First-principles data

When orthorhombic gadolinium vanadium boride GdVB4 [Pbam, No. 55] is calculated with r²SCAN (remark: the magnetic order is undecided), the net spin moment is 1.15 μB/atom.

We ran linear response in r²SCAN on Ti5O [C2/c] and found that its electron-phonon coupling constant λ is 0.46.

When monoclinic KFe4P3O12 [P21/c, No. 14] is calculated with r²SCAN+U, the depth of the other spin channel's band edge below the valence band maximum is 0.31 eV and the opposite-spin CBM relative to the overall CBM is 0.17 eV.

When rhombohedral Al2In2AsP3 [R3m, No. 160] is calculated with r²SCAN, the ρ is 3.966 g/cm^3, the mean NN distance is 2.444 Å, the unit cell dimension a is 4.051 Å, the c-axis length is 39.90 Å and the average distance from the P site to its 4 nearest neighbors is 2.473 Å.

We ran HSE on monoclinic nickel zinc silicide Ni2ZnSi2 [C2/m, No. 12] and found that its B_0 is 137 GPa.

We ran r²SCAN on monoclinic C9H9ClO3 [P21, No. 4] (at 2 GPa) and found that its theoretical minimum direct band gap is 3.266 eV.

When PbCdSn2Se4 [Pmmm] is calculated with MACE-MPA-0 (machine-learned potential) (remark: without LO-TO splitting), the ω_max(Γ) is 142 cm-1.

We ran PET-OMat-S (machine-learned potential) on hexagonal SiGe [P-6m2, No. 187] (+3.6% shear strain between [0001] and [11-20]) and found that its wavenumber of the lowest-lying optical phonon at the Brillouin zone centre (negative if imaginary) is 65.85 cm-1.